Computed values

crystal & space group & functional & remark & result \\
\hline
FeW₂O₆ & Immm & DFT-r2SCAN & - & magnetic moment per formula unit 0.00 μB \\
Ta₃S₂ & Aem2 & DFT-r2SCAN & - & total magnetic moment per formula unit 0.00 μB \\
KCoAs & P4/nmm & r2SCAN+rVV10 & - & net magnetic moment 0.00 μB/formula unit \\
Ni₃O₂ & Cmcm & DFT-r2SCAN & another spin order may be lower & magnetic moment 3.81 μB per formula unit \\
Be(OH)₂ & Cmc2₁ & r2SCAN+rVV10 & - & total spin moment 0.00 μB/formula unit \\
NbReGa8 & Pm-3m & DFT-r2SCAN & - & net magnetic moment 0.00 μB per formula unit \\
RbGaRh₂Se₆ & C2/m & r2SCAN+rVV10 & - & net magnetic moment 0.00 μB per formula unit \\
Tc₂O₃Cl₄ & C2/m & r2SCAN+rVV10 & - & magnetic moment per formula unit 0.00 μB \\
Mg₇Tl₅ & Cmmm & DFT-r2SCAN & - & magnetic moment 0.00 μB/formula unit \\
ThAsSe & P2₁/c & DFT-r2SCAN & - & total magnetic moment 0.00 μB/formula unit \\
Ce6Ge3Br4Cl2 & C2/m & HSE12 & another spin order may be lower & total magnetic moment 6.0 μB per formula unit \\
BeMnF₆ & C2 & DFT-r2SCAN & - & total magnetic moment 0.00 μB per formula unit \\
Co3Ir & P63/mmc & DFT-r2SCAN & - & net magnetic moment 6.5 μB/formula unit \\
α-AlO(OH) & - & r2SCAN+rVV10 & - & total spin moment 0.00 μB/formula unit \\
Li₂FeO₃ & C2/m & r2SCAN+U & - & total spin moment 0.00 μB per formula unit \\
NiV₂N₃ & P6₃/mcm & DFT-r2SCAN & - & magnetic moment 0.00 μB per formula unit \\
OsAsP & Pmn2₁ & DFT-r2SCAN & - & magnetic moment 0.00 μB per formula unit \\
Hf5Te3 & P63/mcm & DFT-r2SCAN & - & magnetic moment 0.00 μB per formula unit \\
LuScSb & P4/nmm & r2SCAN+rVV10 & the magnetic order is undecided & total spin moment 0.40 μB/formula unit \\
MnNi₂Zn & I4/mmm & DFT-r2SCAN & another spin order may be lower & magnetic moment per formula unit 4.38 μB \\
Na2PaMoO6 & C2/m & DFT-r2SCAN & - & net moment 0.00 μB/formula unit \\
Sc₅SiS₄ & I4/m & DFT-r2SCAN & - & magnetic moment 0.00 μB/formula unit \\
MnPd4Pt & C2/m & PBEsol+SOC & not the ground state & net moment 4.73 μB/formula unit \\
GdSiS₃ & R-3 & DFT-r2SCAN & the magnetic order is undecided & magnetic moment 7.0 μB/formula unit \\